Calculated properties

## CrPO4F (P-1)
r²SCAN+U results
electron density-of-states effective mass: 1.5 m₀
effective density of states at the conduction band edge at 300 K: 4.7e+19 cm^-3
splitting between the lowest CB and the next like-spin CB: 0.15 eV
ΔE from CBM to opposite-spin CBM: 2.12 eV
hole effective mass: 4.5 m₀
valence-band density-of-states effective mass: 5.5 m₀

## KCs3I4 (Cmmm)
r²SCAN+rVV10 results
electron density-of-states effective mass: 0.35 m₀
effective density of states at the conduction band edge at 300 K: 5.3e+18 cm^-3
energy offset of the second conduction band from the first: 0.28 eV
hole effective mass: 2.4 m₀
valence-band density-of-states effective mass: 6.0 m₀
Nv at 300 K: 3.7e+20 cm^-3

## C14H15N3O (P21)
r²SCAN+rVV10 results
electron density-of-states effective mass: 2.0 m₀
effective density of states at the conduction band edge at 300 K: 7.1e+19 cm^-3
energy offset of the second conduction band from the first: 0.00 eV
hole effective mass: 5.0 m₀
valence-band density-of-states effective mass: 6.0 m₀
Nv at 300 K: 3.7e+20 cm^-3

## C16H13BrN2O2 (P-1)
r²SCAN+rVV10 results
electron density-of-states effective mass: 10 m₀
effective density of states at the conduction band edge at 300 K: 8e+20 cm^-3
energy offset of the second conduction band from the first: 0.01 eV
hole effective mass: 19 m₀
valence-band density-of-states effective mass: 11 m₀
Nv at 300 K: 9.2e+20 cm^-3

## RuGaCa2O6 (P2_1/c)
r²SCAN results
electron density-of-states effective mass: 3.4 m₀
effective density of states at the conduction band edge at 300 K: 1.6e+20 cm^-3
splitting between the lowest CB and the next like-spin CB: 0.04 eV
hole effective mass: 2.3 m₀
valence-band density-of-states effective mass: 2.2 m₀
Nv at 300 K: 8.4e+19 cm^-3

## RbK3Se2O6 (P-3)
r²SCAN results
electron density-of-states effective mass: 2.2 m₀
effective density of states at the conduction band edge at 300 K: 8.2e+19 cm^-3
energy offset of the second conduction band from the first: 0.53 eV
hole effective mass: 5.0 m₀
valence-band density-of-states effective mass: 4.1 m₀
Nv at 300 K: 2.1e+20 cm^-3

## NH4VP2O7 (P2_1/c)
r²SCAN+U results
electron density-of-states effective mass: 6.0 m₀
effective density of states at the conduction band edge at 300 K: 3.7e+20 cm^-3
splitting between the lowest CB and the next like-spin CB: 0.00 eV
ΔE from CBM to opposite-spin CBM: 1.28 eV
hole effective mass: 36 m₀
valence-band density-of-states effective mass: 14 m₀

## NaTeO2Br (P2_1/m)
r²SCAN results
electron density-of-states effective mass: 4.5 m₀
effective density of states at the conduction band edge at 300 K: 2.4e+20 cm^-3
energy offset of the second conduction band from the first: 0.48 eV
hole effective mass: 1.2 m₀
valence-band density-of-states effective mass: 1.3 m₀
Nv at 300 K: 3.6e+19 cm^-3

## Sn4Mn3CaO12 (Im-3)
r²SCAN+U results
electron density-of-states effective mass: 0.30 m₀
effective density of states at the conduction band edge at 300 K: 4.1e+18 cm^-3
splitting between the lowest CB and the next like-spin CB: 2.71 eV
hole effective mass: 13 m₀
valence-band density-of-states effective mass: 19 m₀
Nv at 300 K: 2.1e+21 cm^-3

## In2SiClF5 (I4mm)
r²SCAN results
electron density-of-states effective mass: 0.90 m₀
effective density of states at the conduction band edge at 300 K: 2.1e+19 cm^-3
energy offset of the second conduction band from the first: 1.39 eV
hole effective mass: 1.1 m₀
valence-band density-of-states effective mass: 2.2 m₀
Nv at 300 K: 8.4e+19 cm^-3

## SrPtO3 (Pnma)
r²SCAN results
electron density-of-states effective mass: 8.0 m₀
effective density of states at the conduction band edge at 300 K: 5.7e+20 cm^-3
energy offset of the second conduction band from the first: 0.00 eV
hole effective mass: 2.7 m₀
valence-band density-of-states effective mass: 2.9 m₀
Nv at 300 K: 1.2e+20 cm^-3

## ThAg2F6 (Immm)
r²SCAN results
electron density-of-states effective mass: 0.58 m₀
effective density of states at the conduction band edge at 300 K: 1.1e+19 cm^-3
energy offset of the second conduction band from the first: 2.22 eV
hole effective mass: 6.9 m₀
valence-band density-of-states effective mass: 8.0 m₀
Nv at 300 K: 5.6e+20 cm^-3